Simulation summary

LuNi2Al5 (Immm)
functional: PBEsol+DMFT
γ: 5.560 mJ/(mol K²)

Mg$_2$N$_2$Ni (No. 69)
functional: PBEsol+DMFT
γ: 13.425 mJ/(mol K²)

O$_8$P$_2$RuTi (No. 38)
functional: PBEsol+DMFT
γ: 6.89 mJ/(mol K²)

AuCo$_2$Sn (No. 123)
functional: PBEsol+DMFT
γ: 35.688 mJ/(mol K²)

Co$_2$Ni$_8$PdPt (No. 12)
functional: PBEsol+DMFT
γ: 289.0 mJ/(mol K²)

ordered Ta$_3$W$_{0.5}$Mo$_{0.5}$ (No. 65)
functional: PBEsol+DMFT
γ: 10.324 mJ/(mol K²)

CrMoAs2 (Pmc21)
functional: PBEsol+DMFT
γ: 13.376 mJ/(mol K²)

CMgScSnTi (No. 47)
functional: PBEsol+DMFT
γ: 9.185 mJ/(mol K²)

GaMgNi$_6$ (No. 123)
functional: PBEsol+DMFT
γ: 60.120 mJ/(mol K²)

Mo4IrCoSi2 (P-4m2)
functional: PBEsol+DMFT
γ: 23.840 mJ/(mol K²)

Nb4VSn2 (R-3m)
functional: PBEsol+DMFT
γ: 31.150 mJ/(mol K²)

AlTiZr$_2$ (No. 225), (110) slab, film 7.2 angstroms in thickness
functional: PBEsol+DMFT
γ: 36.924 mJ/(mol K²)